At the DFT-HSE06 level, SrB2Te4 (space group #66) shows a computed E_gap of 1.0 eV. At the DFT-r2SCAN level, Ag3Cr2O8 (space group Cmce) (remark: has imaginary modes; may be too low, without LO-TO splitting) shows a phonon cutoff frequency of 862 cm^-1. According to r2SCAN+rVV10, SrZnSbBr (space group #166) has an average atomic basin volume of strontium from Bader analysis of 19.9 Å³, an average atomic basin volume of zinc from Bader analysis of 18.0 Å³, an average atomic basin volume of antimony from Bader analysis of 39.3 Å³ and an average atomic basin volume of bromine from Bader analysis of 42.5 Å³. At the r2SCAN with HSE06 band edges level, Mg_In in In6WO12 (space group #148) shows a (+/2+) double donor level above the valence band of 1.17 eV, a (+/2+) double donor level below the conduction band of 2.53 eV, a (−/+) transition level above the valence band of 1.28 eV and a (−/+) transition level below the conduction band of 2.41 eV. According to DFT-r2SCAN, Ba2CmF8 (space group #12) has a size of the spin moment μ_S per curium atom with spin-orbit interaction included of 5.36 μ_B and a total spin moment (SOC included) of 5.83 μB per formula unit. At the r2SCAN+D4 level, GeS2 (space group #147) shows a barrier height for layer gliding of 0.20 meV/Å^2 and a barrier height for layer gliding (at the higher-barrier gap where there are two) of 1.79 meV/Å^2. According to r2SCAN+U+rVV10, LiMn5Br12 (space group #12) has a Bader partial charge averaged over Li sites of 0.91 e, a Bader partial charge averaged over Mn sites of 1.37 e and a Bader partial charge averaged over Br sites of -0.64 e. According to AMSET without the carriers' screening of phonons (r2SCAN's bands fitted to HSE06's, with spin-orbit coupling), AgInTeSe (space group #24) has an AMSET carrier mobility at an n-type doping level of 10¹⁹ cm⁻³ and T = 600 K of 231 cm²/(V s).